Simulation summary

crystal; space group; measured; functional; remark; result
NaBaPdF6; C2; -; r2SCAN; -; "E_hull 44 meV atom⁻¹; energy of cohesion 4.11 eV atom⁻¹; density ρ 4.14 g/cm³"
AlNb4Te4Se4; F-43m; -; r2SCAN+rVV10; -; "E_hull 0.0 meV atom⁻¹; energy of cohesion 4.79 eV atom⁻¹; density ρ 6.15 g/cm³; spin-orbit-corrected formation energy per atom -0.807 eV atom⁻¹"
LiZr2(PO4)3; P21/c; LiZr2(PO4)3 (phase not stated): density 3.16 g/cm³ (single crystal, X-ray density, X-ray diffraction); r2SCAN; -; "E_hull 0.0 meV atom⁻¹; energy of cohesion 6.12 eV atom⁻¹; density ρ 3.19 g/cm³"
CaCdSbI; R-3m; -; r2SCAN+rVV10; -; "E_hull 9 meV atom⁻¹; energy of cohesion 2.99 eV atom⁻¹; density ρ 5.01 g/cm³; spin-orbit-corrected formation energy per atom -1.038 eV atom⁻¹"
CaSn2S3; P-3m1; -; r2SCAN; -; "E_hull 101 meV atom⁻¹; energy of cohesion 3.96 eV atom⁻¹; density ρ 4.23 g/cm³; spin-orbit-corrected formation energy per atom -1.035 eV atom⁻¹"
C15H15NO3; P2_1; -; r2SCAN+rVV10; -; "E_hull 204 meV atom⁻¹; energy of cohesion 5.00 eV atom⁻¹; density ρ 1.41 g/cm³"
Cu13SnVAs2S16; Cc; -; r2SCAN; -; "E_hull 19 meV atom⁻¹; energy of cohesion 3.80 eV atom⁻¹; density ρ 4.63 g/cm³; spin-orbit-corrected formation energy per atom -0.420 eV atom⁻¹"
K2NaIrO4; I-4; -; r2SCAN; -; "E_hull 85 meV atom⁻¹; energy of cohesion 3.99 eV atom⁻¹; density ρ 4.44 g/cm³; spin-orbit-corrected formation energy per atom -1.333 eV atom⁻¹; cohesive energy with SOC 3.90 eV atom⁻¹"
TbNiNpO6; P-31c; -; r2SCAN+U; 4f levels left out; "E_hull 33 meV atom⁻¹; density ρ 7.69 g/cm³; μ_net without 4f moments 0.00 μB per formula unit"
LaSnF7; P21; -; r2SCAN; -; "E_hull 6 meV atom⁻¹; energy of cohesion 4.99 eV atom⁻¹; density ρ 4.29 g/cm³; spin-orbit-corrected formation energy per atom -3.509 eV atom⁻¹"
MgCrCl4; C2/c; -; r2SCAN+U+rVV10; -; "E_hull 9 meV atom⁻¹; density ρ 2.71 g/cm³"
SrGeIrO6; P-31c; -; r2SCAN; -; "E_hull 4 meV atom⁻¹; energy of cohesion 5.03 eV atom⁻¹; density ρ 6.16 g/cm³; spin-orbit-corrected formation energy per atom -1.726 eV atom⁻¹"